According to r2SCAN, TaB/Ga2AsP(001) has an interfacial energy of 1.79 J/m2. At the PBEsol level, ScPd4CuGa2 [P4/mmm] shows a cell volume per atom of 14.5 A^3/atom. At the r2SCAN level, LiAg2VO4 [Pmn2_1] shows a formation energy per atom of -1.64 eV/atom. According to r2SCAN, TaMoCo6 [P-6m2] has a shear elastic modulus of 110 GPa, a Young's modulus of 284 GPa, a Poisson's ratio of 0.28, a crystal density of 11.1 g/cm³, a bulk modulus B of 220 GPa and a universal anisotropy of 0.18. At the r²SCAN with HSE06 band edges level, Rh2Si/InGaP2(001) (remark: this method failed a lab check: a barrier's change between two contacts on one III–V crystal; this method failed a lab check: a barrier's change between two nitrides or other such compounds on Si or Ge) shows an n-type Schottky barrier height of 1.03 eV and a p-type Schottky barrier height of 0.70 eV. According to r2SCAN, DyCoSi3 [I4mm] has a D(E) averaged from about 0.2 eV below to about 0.2 eV above E_F of 0.849 states/eV per atom, a spin polarization near the Fermi level of -68.97 % and a largest on-site spin moment of 4.688 μ_B. At the r2SCAN level, LaFe2As2 [I4/mmm] shows a net spin moment of 0.00 μB per atom. At the r²SCAN+rVV10 level, a random alloy of Pt0.952Mo0.048S2 [P-3m1] shows a formation energy per atom of -0.44 eV/atom.